Calculated properties

W$_{3}$La/a-ZrO$_{2}$ by r2SCAN meta-GGA (remark: a learned potential made the glass; this method failed a lab check: effective work function on HfO₂) → effective work function 3.542 eV
Ta$_{3}$Al/a-HfSiO$_{4}$ by r2SCAN meta-GGA (remark: a learned potential made the glass; this method failed a lab check: effective work function on HfO₂) → effective work function 4.088 eV